DFT results

formula	symmetry	system	functional	result
cubic ZnCoAl4O8	F-43m	-	r2SCAN+U	shear modulus μ 105 GPa; elastic modulus (E) 270 GPa; lateral contraction ratio ν 0.29; ρ 4.51 g/cm³; bulk modulus under hydrostatic loading 212 GPa; A^U 0.79
cubic MnZnGa4O8	F-43m	biaxially strained by +2% in the (111) plane	mBJ	total magnetic moment per atom 0.36 μB/atom
C4S6	P21/c	-	r2SCAN+rVV10	average Bader volume of C 10.7 Å^3; average Bader volume of S 24.5 Å^3
orthorhombic Ta2TiMoSi4	Pmm2	ε_[010] = +1%, uniaxial	SevenNet-l3i5 (machine-learned potential)	E(ε) − E(0) 0.636 meV/atom; uniaxial stress σ (positive in tension) 1.333 GPa
monoclinic CsMoO2(NO3)3(10-1) slab	C2	2 O termination above O (out of ON), ON, N (out of ON) and O, from the bulk band edges	HSE06	surface EA 4.98 eV
monoclinic ordered BaIn0.5Ga1.5	Cm	-	r2SCAN	CIELAB lightness L* 81; color coordinate a* 0.00; b* value -2; C* 2
rhombohedral BaB2PbO6	R-3	biaxially strained by +2% in the (10-10) plane	r2SCAN	unit-cell parameter c 18.57 Å; ρ 5.467 g/cm³; average nearest-neighbor distance ⟨dNN⟩ 1.592 Å; minimum distance from Ba to its nearest neighbors 2.720 Å; largest Ba–ligand distance in the first coordination shell 2.750 Å; perpendicular strain ε⊥ along the (10-10) normal -1.700 %
ZrNi3 (10-10) [P6_3/mmc]/TiN (100) [Fm-3m]	-	-	r2SCAN+rVV10	interfacial work of separation 2.57 J/m^2; minimum distance across the interface d_min 1.91 Å; work function difference (ZrNi3 minus TiN) 2.07 eV